compound & symmetry & system & method & remark & result \\
\hline
Fe3Ga2 & R-3m & (10-11) surface, 10.1 Å film & HSE12 & doubtful & workfunction 4.32 eV \\
HgMg₂S₃ & Fdd2 & electrons in the conduction band & r2SCAN+SOC & - & maximum PF/τ at 300 K 2.1 ×10¹⁰ W/(m K² s); maximum PF/τ at 600 K 5.6 ×10¹⁰ W/(m K² s); maximum PF/τ at 900 K 9.8 ×10¹⁰ W/(m K² s) \\
Sr3Al2Ge4 & C2/m & - & r2SCAN+SOC & The undoped crystal's own electrons and holes change the coefficient by 10 μV/K or more up to 10¹⁹ per cm³ at 300 K, up to 10²⁰ at 600 K and up to 10²⁰ at 900 K, and the second set's often at heavier doping and lower temperature too. Those values, of which some even have their sign reversed, hang on the overlap, and on giving electrons and holes the same relaxation time. r2SCAN can close a real gap. HSE06 gives these bands no gap & ratio of electrical conductivity to relaxation time along the highest-conductivity axis at 300 K without doping 6.5 ×10¹⁸ per Ω m s; ratio of electrical conductivity to relaxation time along the highest-conductivity axis at 600 K without doping 9.7 ×10¹⁸ per Ω m s; ratio of electrical conductivity to relaxation time along the highest-conductivity axis at 900 K without doping 14 ×10¹⁸ per Ω m s; undoped electrical conductivity over relaxation time along the second principal axis at 300 K 4.6 ×10¹⁸ per Ω m s; undoped electrical conductivity over relaxation time along the second principal axis at 600 K 7.1 ×10¹⁸ per Ω m s; undoped electrical conductivity over relaxation time along the second principal axis at 900 K 11 ×10¹⁸ per Ω m s \\
Ca6Te5Se & C2/m & holes & HSE06+SOC & - & S at carrier concentration 1e+18 cm⁻³ and T = 900 K 598 μV/K; S at carrier concentration 1e+19 cm⁻³ and T = 900 K 401 μV/K; S at carrier concentration 1e+20 cm⁻³ and T = 900 K 212 μV/K; S at carrier concentration 1e+21 cm⁻³ and T = 900 K 69 μV/K \\